Q: What does HSE give for Ag2CdSiTe4 in I-42m?
A: The smallest HSE06 direct gap between the first and second conduction bands near the band edge (up to 5 eV) is 1.16 eV.

Task: estimate the HSE result for orthorhombic RuSiSe in Pmn2_1.
Answer: smallest HSE06 direct gap between the first and second conduction bands near the band edge (up to 5 eV) 0.19 eV

Q: What does HSE give for tetragonal Zn3Al2Si7Se4 in P-4m2?
A: The smallest HSE06 direct gap between the first and second conduction bands near the band edge (up to 5 eV) is 0.05 eV.

Q: What does HSE give for monoclinic YIn11N12 in Cm (carriers: electrons)?
A: The smallest HSE06 direct gap between the first and second conduction bands near the band edge (up to 5 eV) is 3.00 eV.